Simulation summary

We ran r²SCAN+rVV10 on InBi3Sb6 (space group R-3m) and found that its unit-cell volume (hexagonal axes) is 906.3 Å³ and its number of formula units Z is 3.
We ran Stillinger-Weber (force field) on CdZnSe2 (space group R3m) and found that its unit-cell volume (hexagonal axes) is 300.9 Å³ and its number of formula units Z is 3.